DFT results

orthorhombic BaMgGa$_{3}$ [Cmcm] by r²SCAN → EFG tensor eigenvalue V$_{zz}$ for Ba 3.80 ×10²¹ V/m², quadrupole asymmetry parameter for barium 0.90, Ba NQCC (absolute value) 21.7 MHz, frequency of the uppermost Ba NQR line 12.2 MHz, EFG tensor eigenvalue V$_{zz}$ for Mg -1.62 ×10²¹ V/m², quadrupole asymmetry parameter for magnesium 0.65
tetragonal V$_{4}$Fe$_{5}$Al [P4/mmm] by r²SCAN → EFG tensor eigenvalue V$_{zz}$ for Al -0.95 ×10²¹ V/m², quadrupole asymmetry parameter for aluminum 0.00, Al NQCC (absolute value) 3.38 MHz, frequency of the uppermost Al NQR line 1.01 MHz
AuSnPSe3 [P-1] by r2SCAN+rVV10 → EFG tensor eigenvalue V$_{zz}$ for Sn -12.3 ×10²¹ V/m², quadrupole asymmetry parameter for tin 0.40, EFG tensor eigenvalue V$_{zz}$ for P -8.42 ×10²¹ V/m², quadrupole asymmetry parameter for phosphorus 0.12
rhombohedral Na$_{4}$CuPu$_{3}$S$_{8}$ [R$\bar{3}$m] by r²SCAN → EFG tensor eigenvalue V$_{zz}$ for Cu 0.48 ×10²¹ V/m², quadrupole asymmetry parameter for copper 0.00, Cu NQCC (absolute value) 2.57 MHz, frequency of the uppermost Cu NQR line 1.29 MHz
CaLa4Ag5 [P4/mmm] by r²SCAN → EFG tensor eigenvalue V$_{zz}$ for Ca 0.19 ×10²¹ V/m², quadrupole asymmetry parameter for calcium 0.00, Ca NQCC (absolute value) 0.191 MHz, frequency of the uppermost Ca NQR line 0.041 MHz
TlLaSiSe4 [P21] by r2SCAN+rVV10 → EFG tensor eigenvalue V$_{zz}$ for Tl 6.38 ×10²¹ V/m², quadrupole asymmetry parameter for thallium 0.40, EFG tensor eigenvalue V$_{zz}$ for La -6.77 ×10²¹ V/m², quadrupole asymmetry parameter for lanthanum 0.73, La NQCC (absolute value) 33.7 MHz, frequency of the uppermost La NQR line 6.81 MHz
CsRb(N3)2 [I422] by r²SCAN → EFG tensor eigenvalue V$_{zz}$ for Cs -0.76 ×10²¹ V/m², quadrupole asymmetry parameter for cesium 0.00, Cs NQCC (absolute value) 0.063 MHz, frequency of the uppermost Cs NQR line 0.014 MHz, EFG tensor eigenvalue V$_{zz}$ for Rb -0.169 ×10²¹ V/m², quadrupole asymmetry parameter for rubidium 0.00
hexagonal Ca$_{3}$CuIn$_{3}$Si$_{2}$ [P$\bar{6}$2m] by r²SCAN → EFG tensor eigenvalue V$_{zz}$ for Si -5.23 ×10²¹ V/m², quadrupole asymmetry parameter for silicon 0.00
orthorhombic AgSc$_{2}$InTe$_{4}$ [Cmcm] by r2SCAN+rVV10 → EFG tensor eigenvalue V$_{zz}$ for In -3.15 ×10²¹ V/m², quadrupole asymmetry parameter for indium 0.83, In NQCC (absolute value) 58.8 MHz, frequency of the uppermost In NQR line 9.23 MHz
orthorhombic RbCuMgF$_{6}$ [Imma] by r²SCAN → EFG tensor eigenvalue V$_{zz}$ for Rb 0.164 ×10²¹ V/m², quadrupole asymmetry parameter for rubidium 0.54, Rb NQCC (absolute value) 0.531 MHz, frequency of the uppermost Rb NQR line 0.278 MHz, EFG tensor eigenvalue V$_{zz}$ for Cu 4.43 ×10²¹ V/m², quadrupole asymmetry parameter for copper 0.12
orthorhombic Ca$_{2}$Rh$_{2}$Ge [Fdd2] by r²SCAN → EFG tensor eigenvalue V$_{zz}$ for Ge -11.6 ×10²¹ V/m², quadrupole asymmetry parameter for germanium 0.40, Ge NQCC (absolute value) 55.0 MHz, frequency of the uppermost Ge NQR line 9.06 MHz
rhombohedral Ag$_{6}$SbAsS$_{6}$ [R3] by r²SCAN → EFG tensor eigenvalue V$_{zz}$ for Sb -23.0 ×10²¹ V/m², quadrupole asymmetry parameter for antimony 0.00, Sb NQCC (absolute value) 301 MHz, frequency of the uppermost Sb NQR line 90.4 MHz, EFG tensor eigenvalue V$_{zz}$ for As -17.2 ×10²¹ V/m², quadrupole asymmetry parameter for arsenic 0.00
CsH4I3 [C2/m] by r2SCAN+rVV10 → EFG tensor eigenvalue V$_{zz}$ for Cs 3.49 ×10²¹ V/m², quadrupole asymmetry parameter for cesium 0.79, Cs NQCC (absolute value) 0.289 MHz, frequency of the uppermost Cs NQR line 0.058 MHz
monoclinic Zn$_{2}$CoTeO$_{6}$ [C2/c] by r2SCAN+U → EFG tensor eigenvalue V$_{zz}$ for Zn -2.54 ×10²¹ V/m², quadrupole asymmetry parameter for zinc 0.84, Zn NQCC (absolute value) 7.50 MHz, frequency of the uppermost Zn NQR line 2.04 MHz, EFG tensor eigenvalue V$_{zz}$ for Co 9.96 ×10²¹ V/m², quadrupole asymmetry parameter for cobalt 0.55
orthorhombic V$_{12}$MoAu$_{3}$ [Pmmm] by r²SCAN → EFG tensor eigenvalue V$_{zz}$ for Mo -1.25 ×10²¹ V/m², quadrupole asymmetry parameter for molybdenum 0.65, Mo NQCC (absolute value) 0.663 MHz, frequency of the uppermost Mo NQR line 0.186 MHz
tetragonal La$_{2}$TiRh$_{3}$As$_{4}$ [P$\bar{4}$m2] by r²SCAN → EFG tensor eigenvalue V$_{zz}$ for La 0.84 ×10²¹ V/m², quadrupole asymmetry parameter for lanthanum 0.33, La NQCC (absolute value) 4.20 MHz, frequency of the uppermost La NQR line 0.889 MHz, EFG tensor eigenvalue V$_{zz}$ for Ti 1.23 ×10²¹ V/m², quadrupole asymmetry parameter for titanium 0.00